Calculations on In vacancy in InAl3P4 (space group P-43m) (in the growth that favours it most) with r2SCAN with HSE06 band edges (remark: further charges may be stable) yield a defect formation energy ΔH_D,q (q = -3, E_F = E_V) of 8.01 eV.
With r2SCAN with HSE06 band edges, we obtain for the Lu_Ba defect in BaLu2O4 (space group Pnma) (defect formation energy minimized over growth conditions) (remark: further charges may be stable) a defect formation energy ΔH_D,q (q = +1, E_F = E_V) of -2.44 eV.
Calculations on the N_Al defect in Ga3AlN4 (space group P-43m) (defect formation energy minimized over growth conditions) with r2SCAN with HSE06 band edges yield a defect formation energy ΔH_D,q (q = +2, E_F = E_V) of 6.11 eV, a defect formation energy ΔH_D,q (q = +1, E_F = E_V) of 7.07 eV, a defect formation energy ΔH_D,q (q = 0, E_F = E_V) of 9.36 eV, a defect formation energy ΔH_D,q (q = -1, E_F = E_V) of 11.80 eV and a defect formation energy ΔH_D,q (q = -2, E_F = E_V) of 15.90 eV.
With r2SCAN with HSE06 band edges, we obtain for the F_Se defect in Ag2MgSiSe3S (space group Cm) (4b site (0.11, 0.23, 0.71), under growth conditions most favorable to the defect) a defect formation energy ΔH_D,q (q = +1, E_F = E_V) of 0.76 eV, a defect formation energy ΔH_D,q (q = 0, E_F = E_V) of 2.53 eV and a defect formation energy ΔH_D,q (q = -1, E_F = E_V) of 3.73 eV.
Calculations on Be on Sn's site in BeSnP2 (space group I-42d) (in the growth that favours it most) with r2SCAN with HSE06 band edges (remark: further charges may be stable) yield a defect formation energy ΔH_D,q (q = -1, E_F = E_V) of 2.47 eV and a defect formation energy ΔH_D,q (q = -2, E_F = E_V) of 2.61 eV.
With r2SCAN with HSE06 band edges, we obtain for the N_Si defect in SrCaSi (space group Pnma) (defect formation energy minimized over growth conditions) a defect formation energy ΔH_D,q (q = +1, E_F = E_V) of 0.75 eV and a defect formation energy ΔH_D,q (q = 0, E_F = E_V) of 1.44 eV.
Calculations on the V_Ag defect in Ag5SbS4 (space group Cmc21) (8b site (0.19, 0.06, 0.35), under growth conditions most favorable to the defect) with r2SCAN with HSE06 band edges yield a defect formation energy ΔH_D,q (q = 0, E_F = E_V) of 0.77 eV and a defect formation energy ΔH_D,q (q = -1, E_F = E_V) of 0.81 eV.
With r2SCAN with HSE06 band edges, we obtain for the V_S defect in Ag2BiSbS4 (space group Imma) (Wyckoff position 8h (0, 0.0, 0.75), at the chemical potential limit most favourable to the defect) (remark: further charges may be stable; By its imaginary polar vibration the perfect crystal would distort at 0 K, and these numbers are for the undistorted form) a defect formation energy ΔH_D,q (q = +2, E_F = E_V) of -0.14 eV, a defect formation energy ΔH_D,q (q = +1, E_F = E_V) of 0.62 eV and a defect formation energy ΔH_D,q (q = 0, E_F = E_V) of 0.69 eV.
Calculations on N on Se's site in Mg2CdSe3 (space group Cc) (site 4a at 0.37 0.26 0.63, in the growth that favours it most) with r2SCAN+rVV10 with HSE06 band edges yield a defect formation energy ΔH_D,q (q = +3, E_F = E_V) of 3.27 eV, a defect formation energy ΔH_D,q (q = +2, E_F = E_V) of 2.89 eV, a defect formation energy ΔH_D,q (q = +1, E_F = E_V) of 2.94 eV, a defect formation energy ΔH_D,q (q = 0, E_F = E_V) of 3.00 eV and a defect formation energy ΔH_D,q (q = -1, E_F = E_V) of 3.74 eV.
Calculations on Mg on Ti's site in Mg2Ti3O8 (space group P63mc) (in the growth that favours it most) with r2SCAN with HSE06 band edges (remark: further charges may be stable) yield a defect formation energy ΔH_D,q (q = 0, E_F = E_V) of 3.26 eV, a defect formation energy ΔH_D,q (q = -1, E_F = E_V) of 4.18 eV and a defect formation energy ΔH_D,q (q = -2, E_F = E_V) of 5.85 eV.
With r2SCAN with HSE06 band edges, we obtain for the H_i defect in Ruddlesden-Popper barium orthostannate (defect formation energy minimized over growth conditions) a defect formation energy ΔH_D,q (q = +1, E_F = E_V) of -1.57 eV and a defect formation energy ΔH_D,q (q = -1, E_F = E_V) of 5.29 eV.
With r2SCAN with HSE06 band edges, we obtain for the Sc_Mg defect in magnesium cyanamide (space group R-3m) (defect formation energy minimized over growth conditions) (remark: further charges may be stable) a defect formation energy ΔH_D,q (q = +1, E_F = E_V) of -1.02 eV, a defect formation energy ΔH_D,q (q = 0, E_F = E_V) of 2.78 eV, a defect formation energy ΔH_D,q (q = -1, E_F = E_V) of 6.47 eV, a defect formation energy ΔH_D,q (q = -2, E_F = E_V) of 11.25 eV and a defect formation energy ΔH_D,q (q = -3, E_F = E_V) of 16.41 eV.